When Nb₂MoW₃ intermetallic [P3m1, trigonal] is calculated with GGA-PBE, the unit cell volume is 99.56 Å³ and the number of formula units Z is 1.
We ran r2SCAN+rVV10 on ZrS₂ (zirconium sulfide) [C2/m, monoclinic] and found that its unit cell volume (Z = 52) is 3789 Å³ and its volume per atom is 24.29 Å³.
We ran r²SCAN on V3Se [Pm-3n] and found that its unit cell volume is 104.3 Å³ and its number of atoms in the cell is 8.
When Y₇ScO₁₂ (yttrium scandium oxide) [C2/c, monoclinic] is calculated with r2SCAN+rVV10, the unit cell volume is 1154 Å³, the number of formula units Z is 4 and the volume per atom is 14.43 Å³.
We ran PET-OMAD-S (machine-learned potential) on PbSnSe2 [P4/mmm] and found that its unit cell volume (Z = 1) is 109.7 Å³ and its volume per atom is 27.43 Å³.
We ran PET-OMAD-S (machine-learned potential) on K3TaO8 [I-42m] and found that its unit cell volume is 359.3 Å³ and its number of atoms in the cell is 24.
We ran PBEsol, at 300 K with vibrations, on the crystal relaxed again in that on C15 ZrMo₂ [Fd3̄m, cubic] and found that its unit cell volume (Z = 8) is 429.8 Å³ and its volume per atom is 17.91 Å³.
When CaLaIn₂ intermetallic [I4/mmm, tetragonal] is calculated with r²SCAN, the unit cell volume (Z = 4) is 473.1 Å³.
When CO₂ [P4₂/mnm, tetragonal] is calculated with DFT-LDA, the unit cell volume (Z = 2) is 73.13 Å³ and the volume per atom is 12.19 Å³.
We ran r²SCAN on MgZrRuRh [P4mm] and found that its unit cell volume (4 atoms) is 64.72 Å³.
We ran GGA-PBEsol on orthorhombic BiNbO₄ and found that its unit cell volume (24 atoms) is 331.4 Å³ and its volume per atom is 13.81 Å³.
We ran MACE-MPA-0 (machine-learned potential) on HfVO4 [P-4m2] and found that its unit cell volume is 62.99 Å³ and its number of atoms in the cell is 6.